Computed values

We ran r²SCAN+rVV10 on Sr₂SiSe₂S₂ (space group No. 11) and found that its b-axis hole effective mass is 0.22 m0, its hole effective mass at 7 degrees from the crystallographic a direction is 7.0 m0 and its hole effective mass at 7 degrees from the direction perpendicular to the ab plane is 21 m0.